DFT results

YPdGe2 (space group Cmcm); r2SCAN; calculated density 7.30 g/cm3; energy relative to competing phases 42 meV/atom; cohesive energy 4.75 eV atom⁻¹; DOS at the Fermi level 0.29 per eV per atom
PdTeS (space group Pca21); r2SCAN; heat of formation -0.30 eV atom⁻¹
MoSCl (space group P2$_1$/m, monoclinic); r²SCAN+rVV10; highest magnetic moment on any atom 1.65 μ_B; μ_0M_s 0.00 T; lowest energy among non-FM spin configurations, referenced to FM -153 meV per magnetic atom
HO–Si(NH)–O–Si–OCH3 dimers at +1.5% strain; PBE; steric and strain contribution to the energy 0.36 eV per dimer; ionisation energy 4.53 eV
TcO(SeO3) (space group C2/m); HSE06; calculated bandgap 2.13 eV
PaCuN$_2$ (space group R$\bar{3}$m, rhombohedral); HSE06; calculated bandgap 2.74 eV
zinc-blende AlSb; mBJ (remark: doubtful); m$_e$* 0.20 mₑ; vs observed: electron mass = 0.3 m_e (approximate)
ZrBe$_2$N$_2$ (space group P6$_3$/mmc, hexagonal); r²SCAN+rVV10; heat of formation -1.31 eV atom⁻¹
UTl$_4$O$_5$ (space group I4/m, tetragonal); HSE06; calculated bandgap 2.48 eV
Tc2RuC (space group P-3m1); r²SCAN with the coupling to phonons; electronic specific heat coefficient γ calculated with r2SCAN 7.18 mJ/(mol K²)
AuCu3-type In$_3$Y, at 6 GPa; PBE (remark: doubtful); average electron speed at the Fermi level 6.976 10⁵ m/s
AlInPd$_2$ (space group P4/mmm, tetragonal); r2SCAN; solar-weighted absorptance of a planar surface 32 %; localized surface plasmon resonance quality factor −ε$_1$/ε$_2$ at 633 nm 0.25; reflectivity at 633 nm 50 %; light transmittance τ$_v$ of a layer of thickness 10 nm under daylight illumination 38 %